Calculated properties

crystal, space group, method, remark, net magnetic moment [μB per formula unit]
LiBa2AlS4, P21/m, DFT-r2SCAN, -, 0.00
MgCuO2, P3m1, PBE+U, another spin order may be lower, 1.00
Al1 Co3 Fe2, #123, DFT (LDA), -, 9.82
La2 O6 Ru1 Sc1, #225, rSCAN, another spin order may be lower, 1.0
Co6 S7, #160, DFT-r2SCAN, -, 2.00
Bi2 Pd3 Se2, #12, r2SCAN+rVV10, -, 0.00
Fe1 Mo1 O3, #161, r2SCAN+U, the magnetic order is undecided, 0.00
Ba1 Cd1 Te2, #62, r2SCAN+rVV10, -, 0.00
Na7 O6 V1, #198, r2SCANh, -, 0.00
Ba1 F6 Lu1 Tl1, #174, DFT-r2SCAN, -, 0.00
Ag2 Mn1 Sn1, #225, revPBE+SOC, another spin order may be lower, 4.19
cubic perovskite BaRuO3, #221, DFT-r2SCAN, -, 2.26
Cr1 O3 Sc1, #161, r2SCAN+rVV10, -, 0.00
Ag1 Co6 La12, #204, DFT-r2SCAN, -, 0.67
Mo3 Na1 S2 Se3 Tc3 Te3, #146, r2SCAN+rVV10, -, 0.00
Cs1 Pd2 Sb2, #139, r2SCAN+rVV10, -, 0.00
β-SeO2, -, r2SCAN+rVV10, -, 0.00
L10 MnAl, -, DFT (LDA), doubtful: it relaxed to a cell whose proportions differ from the given one's by over 8%; other calculations of this phase find no net moment, 2.06
Cu2Sb-type MnAlGe, #129, DFT (LDA), -, 1.51
O12 Si1 W4, #15, r2SCAN+U, -, 0.00
Cr2 La1 Si2, #139, DFT-r2SCAN, -, 0.00
Heusler Co2MnGa, Fm-3m, DFT-HSE06, -, 6.18
Co1 Ni2 Rh1, #12, DFT-PBEsol, another spin order may be lower, 3.77
MgCr2O4, Cmcm, r2SCAN+U, -, 0.00